Computed values

| formula | space group | case | functional | result |
|---|---|---|---|---|
| ZrVB4 | Immm | lattice fixed to that of TaVB4 | DFT-r2SCAN | density of states within about 0.2 eV of the Fermi level 0.308 states/eV per atom; Drude plasma energy (mean over directions) 5.575 eV; resistivity times mean free path, ρλ (mean over directions) 9.728 10⁻¹⁶ Ω m² |
| HfSSe | C2/m | lattice fixed to that of PtSSe | rVV10 | density of states within about 0.2 eV of the Fermi level 0.058 states/eV per atom |
| Mo2TiS5Se | Cm | - | vdW-DF-cx | density of states within about 0.2 eV of the Fermi level 0.319 states/eV per atom |
| Co2PdNi3 | P2/m | - | DFT-r2SCAN | density of states within about 0.2 eV of the Fermi level 0.856 states/eV per atom; spin polarisation near the Fermi level -69.22 %; largest spin moment on one atom 1.983 μB |